Simulation summary

UH12C8O6 (P-1) by r2SCAN+rVV10 → F_vib(50 K) 206 meV per atom, F_vib(100 K) 205 meV per atom, F_vib(200 K) 199 meV per atom, F_vib(298 K) 190 meV per atom, F_vib(600 K) 141 meV per atom, F_vib(1000 K) 41 meV per atom
Ag2SiTe3 (Cmc21) by r2SCAN+rVV10 → F_vib(50 K) 22 meV per atom, F_vib(100 K) 14 meV per atom, F_vib(200 K) -16 meV per atom, F_vib(298 K) -57 meV per atom, F_vib(600 K) -226 meV per atom, F_vib(1000 K) -511 meV per atom
Sr3Al2TiO9 (P-3m1) by r2SCAN meta-GGA → F_vib(50 K) 61 meV per atom, F_vib(100 K) 59 meV per atom, F_vib(200 K) 50 meV per atom, F_vib(298 K) 34 meV per atom, F_vib(600 K) -55 meV per atom, F_vib(1000 K) -228 meV per atom
ferroelectric cesium dihydrogen phosphate by r2SCAN meta-GGA → F_vib(50 K) 133 meV per atom, F_vib(100 K) 130 meV per atom, F_vib(200 K) 117 meV per atom, F_vib(298 K) 99 meV per atom, F_vib(600 K) 16 meV per atom, F_vib(1000 K) -140 meV per atom
Ni2ZrSb (P63/mmc) by r2SCAN meta-GGA → F_vib(50 K) 29 meV per atom, F_vib(100 K) 25 meV per atom, F_vib(200 K) 6 meV per atom, F_vib(298 K) -25 meV per atom, F_vib(600 K) -162 meV per atom, F_vib(1000 K) -403 meV per atom
BaMn2Sn2 (I4/mmm) by r2SCAN meta-GGA → F_vib(50 K) 21 meV per atom, F_vib(100 K) 15 meV per atom, F_vib(200 K) -11 meV per atom, F_vib(298 K) -49 meV per atom, F_vib(600 K) -209 meV per atom, F_vib(1000 K) -481 meV per atom
NaCuO (I4/mmm) by r2SCAN meta-GGA → F_vib(50 K) 50 meV per atom, F_vib(100 K) 47 meV per atom, F_vib(200 K) 33 meV per atom, F_vib(298 K) 11 meV per atom, F_vib(600 K) -98 meV per atom, F_vib(1000 K) -300 meV per atom
Zn2CoWO6 (R3) by r2SCAN+U → F_vib(50 K) 63 meV per atom, F_vib(100 K) 61 meV per atom, F_vib(200 K) 50 meV per atom, F_vib(298 K) 32 meV per atom, F_vib(600 K) -61 meV per atom, F_vib(1000 K) -240 meV per atom
RbTbSe2 (R-3m) by r2SCAN+rVV10 → F_vib(50 K) 20 meV per atom, F_vib(100 K) 14 meV per atom, F_vib(200 K) -13 meV per atom, F_vib(298 K) -52 meV per atom, F_vib(600 K) -214 meV per atom, F_vib(1000 K) -490 meV per atom
CuCrHfS4 (Imma) by r2SCAN meta-GGA → F_vib(50 K) 41 meV per atom, F_vib(100 K) 38 meV per atom, F_vib(200 K) 23 meV per atom, F_vib(298 K) -2 meV per atom, F_vib(600 K) -118 meV per atom, F_vib(1000 K) -332 meV per atom
LiCaSb (Pnma) by r2SCAN meta-GGA → F_vib(50 K) 35 meV per atom, F_vib(100 K) 31 meV per atom, F_vib(200 K) 13 meV per atom, F_vib(298 K) -16 meV per atom, F_vib(600 K) -146 meV per atom, F_vib(1000 K) -377 meV per atom